At the DFT (r2SCAN) level, AgHf$_2$C (No. 63) shows a colour CIELAB (L*) of 77, a colour CIELAB (a*) of -2, a colour CIELAB (b*) of 10 and a colour CIELAB (C*) of 11.
At the DFT (r2SCAN) level, SnTl$_3$Ca$_4$ (No. 123) shows a colour CIELAB (L*) of 84, a colour CIELAB (a*) of 6, a colour CIELAB (b*) of 16 and a colour CIELAB (C*) of 17.
At the DFT (r2SCAN) level, AuSc$_4$S$_2$ (No. 63) shows a colour CIELAB (L*) of 72, a colour CIELAB (a*) of 2, a colour CIELAB (b*) of 6 and a colour CIELAB (C*) of 7.
According to DFT (r2SCAN), SnRh$_2$As (No. 11) has a colour CIELAB (L*) of 78, a colour CIELAB (a*) of -1, a colour CIELAB (b*) of 4 and a colour CIELAB (C*) of 4.
According to r2SCAN+rVV10, GaLa$_3$N (No. 74) has a colour CIELAB (L*) of 78, a colour CIELAB (a*) of 4, a colour CIELAB (b*) of 2 and a colour CIELAB (C*) of 4.
According to DFT (r2SCAN), Pd$_2$CaSr$_2$ (No. 127) has a colour CIELAB (L*) of 78, a colour CIELAB (a*) of -5, a colour CIELAB (b*) of 7 and a colour CIELAB (C*) of 9.
According to DFT (r2SCAN), La2Ni3SnGe4 (P-4m2) has a colour CIELAB (L*) of 76, a colour CIELAB (a*) of 1, a colour CIELAB (b*) of 2 and a colour CIELAB (C*) of 3.
At the DFT (r2SCAN) level, AuRuCa$_2$N (No. 123) shows a colour CIELAB (L*) of 81, a colour CIELAB (a*) of -1, a colour CIELAB (b*) of 6 and a colour CIELAB (C*) of 6.